formula & symmetry & case & method & remark & result \\
\hline
CdSc2Zr & P4/mmm & - & HSE06 & - & density of states within about 0.2 eV of the Fermi level 0.533 states/eV per atom \\
RhPd8 & I4/mmm & +0.75% biaxial strain in the (001) plane & r2SCAN & - & density of states within about 0.2 eV of the Fermi level 2.099 states/eV per atom; energy relative to the unstrained cell 0.656 meV/atom; mean in-plane stress, positive in tension 1.068 GPa \\
La2AgAuIn2Ga4 & No. 5 & under biaxial strain of -1.6% in the (001) plane & HSE06 & - & density of states within about 0.2 eV of the Fermi level 0.234 states/eV per atom; energy relative to the unstrained cell 5.667 meV/atom; mean in-plane stress, positive in tension -2.674 GPa \\
Co3Si & No. 194 & +2.4% uniaxial deformation along [0001], cell otherwise fixed & MS-B86bl & - & density of states within about 0.2 eV of the Fermi level 0.831 states/eV per atom; energy relative to the unstrained cell 8.778 meV/atom; uniaxial stress, positive in tension 11.45 GPa \\
Sc2Co2MnRuGe4 & No. 21 & - & PBEsol & not the ground state & density of states within about 0.2 eV of the Fermi level 0.692 states/eV per atom; spin polarisation near the Fermi level -28.52 %; shear modulus (Hill average) 49.45 GPa; Young's modulus (Hill average) 133.2 GPa; largest spin moment on one atom 1.930 μB; Poisson's ratio (Hill average) 0.346 \\
OsIr7 & No. 225 & - & HSE06 & - & density of states within about 0.2 eV of the Fermi level 0.715 states/eV per atom \\
D019 Ni3In & - & - & WC & - & density of states within about 0.2 eV of the Fermi level 1.145 states/eV per atom; spin polarisation near the Fermi level -35.42 %; largest spin moment on one atom 0.166 μB \\
HfTiSi & P-62m & - & r²SCAN+SOC & - & density of states within about 0.2 eV of the Fermi level 0.479 states/eV per atom \\